DFT results

crystal	space group	case	theory	remark	result
Ni0.875Zn0.125O	Fm-3m	random alloy	HSE06 hybrid DFT	-	calculated bandgap energy 4.1 eV
Hf$_{0.44}$Si$_{0.38}$Zr$_{0.18}$O$_{1.263}$N$_{0.491}$ glass	-	-	r2SCAN+rVV10	a learned potential made the glass	gravimetric density 6.401 g/cc; tensile modulus 130.148 GPa; average cation coordination number 5.227; average bond length 1.996 angstrom; energy of formation -2.806 eV/atom
AlZn$_3$Ag$_4$	I4/mmm	-	r2SCAN meta-GGA	-	interband part of Im ε(ω) at a photon energy of 0.5 eV 47; interband part of Im ε(ω) at a photon energy of 0.75 eV 12; interband part of Im ε(ω) at a photon energy of 1 eV 5.2; interband part of Im ε(ω) at a photon energy of 1.25 eV 5.9; interband part of Im ε(ω) at a photon energy of 1.5 eV 16; interband part of Im ε(ω) at a photon energy of 2 eV 15
glauberite (Na$_2$CaS$_2$O$_8$)	-	-	r2SCAN meta-GGA	-	frequency of the highest phonon mode 1222 cm^-1; highest zone-center longitudinal optical phonon frequency 1221 cm^-1; arithmetic mean of the phonon frequencies 455 cm^-1; Debye characteristic temperature from the first moment of the phonon spectrum 873 K; maximum phonon gap 342 cm^-1; zero-point energy 84.6 meV atom⁻¹
UCr4C4	No. 87	-	optB88-vdW	-	calculated bandgap energy 0.0 eV
Co2BO3F	R-3c	-	B3LYP	not the ground state	V/N 17 Å³ per atom
Sn$_4$AuCu$_3$Sr$_2$	P-4m2	-	r2SCAN meta-GGA	-	interband part of Im ε(ω) at a photon energy of 3 eV 11; interband part of Im ε(ω) at a photon energy of 5 eV 5.9
ScLa$_2$Tl$_3$S$_6$	C2/m	-	r2SCAN+rVV10	-	main component V$_{zz}$ of the EFG tensor at La 6.69 ×10²¹ V/m²; (V$_{xx}$ − V$_{yy}$)/V$_{zz}$ at the La site 0.27; absolute value of the nuclear quadrupole coupling constant of lanthanum 33.3 MHz; highest-frequency La NQR line 7.09 MHz; main component V$_{zz}$ of the EFG tensor at Sc 0.88 ×10²¹ V/m²; (V$_{xx}$ − V$_{yy}$)/V$_{zz}$ at the Sc site 0.09